Compound  Space group  Method  Volume of the conventional unit cell [Å³]  Number of formula units Z  Volume per atom [Å³]
PtCu  P6_3/mmc  DFT (r2SCAN)  54.55  2  13.64